DFT results

Calculations on SrYb(OH)2Cl2 (P3m1) with r2SCAN yield a volume of the unit cell of 137.2 Å³ and a number of formula units Z of 1.
Calculations on CsRbV2H6 (P-6m2) with r²SCAN+rVV10 yield a unit cell volume of 164.8 Å³ and a number of atoms in the cell of 10.
With LDA, we obtain for Sb₂Se₃ (C2/m) a conventional cell volume of 511.8 Å³ and a number of atoms in the cell of 20.
With HSE06, we obtain for CoTe (P6₃/mmc) a unit cell volume of 68.37 Å³, a number of atoms in the cell of 4 and a volume per atom of 17.09 Å³.
With r2SCAN, we obtain for Bi₃Gd₃Ba₂TeO₁₃ (C2/m) a volume of the conventional unit cell (Z = 4) of 1972 Å³.
With r2SCAN, we obtain for InCu (P6₃/mmc) a unit cell volume of 74.48 Å³, a number of atoms in the cell of 4 and a volume per atom of 18.62 Å³.
Calculations on Nb2AlC MAX phase (P63/mmc) with r²SCAN-L yield a cell volume (8 atoms) of 116.2 Å³.
With LDA, we obtain for HgAg3 (Pm-3m) a unit cell volume of 67.84 Å³ and a number of formula units Z of 1.
Calculations on InScS₂ (R3m) with HSE06 yield a cell volume V (hexagonal axes) of 273.0 Å³ and a number of atoms in the cell of 12.
With r²SCAN+rVV10, we obtain for InZnTe (Imm2) a unit cell volume (Z = 12) of 1005 Å³ and a volume per atom of 27.93 Å³.
With r2SCAN, we obtain for CuMnBaP₂ (Cmme) a unit cell volume (20 atoms) of 399.8 Å³.
With PET-OMat-S (machine-learned potential), we obtain for IrMg₃ (P6₃/mmc) a cell volume of 150.3 Å³, a number of atoms in the cell of 8 and a volume per atom of 18.79 Å³.
Calculations on C₁₀H₁₀Cl₂CdN₆O₂ (P1̄) with r²SCAN+D3(BJ) yield a volume of the unit cell (31 atoms) of 329.2 Å³ and a volume per atom of 10.62 Å³.
Calculations on Ir₄V₃Nb (I4/mmm) with PBEsol yield a conventional cell volume (Z = 2) of 224.5 Å³.
Calculations on BiVLi₂O₆ (R3) with PBEsol yield a cell volume V (hexagonal axes, Z = 3) of 330.4 Å³.
Calculations on AgScSr₂Te₄ (P2/m) with r2SCAN yield a cell volume (Z = 1) of 255.1 Å³.
Calculations on MgGe2O5 (Cmcm) with N12 yield a volume of the conventional unit cell (32 atoms) of 334.1 Å³.
With MACE-MPA-0 (machine-learned potential), we obtain for RbBa2SbO (P4/mmm) a unit cell volume (5 atoms) of 162.1 Å³.
Calculations on La₃CaSe₄ (Cmmm) with HSE06 yield a cell volume of 441.6 Å³ and a number of atoms in the cell of 16.
Calculations on ordered Ga₀.₅Al₀.₅P (Cm) with LDA yield a conventional cell volume of 475.8 Å³, a number of atoms in the cell of 24 and a volume per atom of 19.83 Å³.
With r2SCAN, we obtain for Zn2LaS3 (P-3m1) a volume of the conventional unit cell of 116.0 Å³, a number of atoms in the cell of 6 and a volume per atom of 19.34 Å³.
With LDA, we obtain for NaKCsSb (P3̄m1) a cell volume V (Z = 2) of 302.4 Å³.
Calculations on ScGaGe₂O₇ (C2) with SevenNet-l3i5 (machine-learned potential) yield a unit cell volume (22 atoms) of 267.4 Å³.
With r2SCAN, we obtain for NdMg₄Ca (F4̄3m) (remark: not the ground state) a cell volume V (Z = 4) of 675.8 Å³.
With r²SCAN+rVV10, we obtain for Zr₃ScC₃ (C2/m) a volume of the unit cell of 1256 Å³ and a number of formula units Z of 12.
Calculations on LaNaS₂ (R3m) with r²SCAN+rVV10 yield a conventional cell volume (hexagonal axes) of 915.8 Å³ and a number of formula units Z of 9.
With MACE-MPA-0 (machine-learned potential), we obtain for YLa₃O₆ (Cm) a unit cell volume (Z = 2) of 318.4 Å³.
Calculations on YRh2Zn10 (Fmmm) with r2SCAN yield a volume of the conventional unit cell (52 atoms) of 801.3 Å³ and a volume per atom of 15.41 Å³.
With HSE06, we obtain for Pb4GeS4Se (R3m) a volume of the unit cell (hexagonal axes, 30 atoms) of 777.1 Å³.
Calculations on Mg₂STe (P4/mmm) with revTPSS yield a unit cell volume of 88.98 Å³ and a number of formula units Z of 1.
With r2SCAN, we obtain for Si₈BAs (I4̄) a unit cell volume (20 atoms) of 370.6 Å³ and a volume per atom of 18.53 Å³.
With LAK, we obtain for Zr2N (P-3m1) a conventional cell volume (Z = 1) of 50.89 Å³.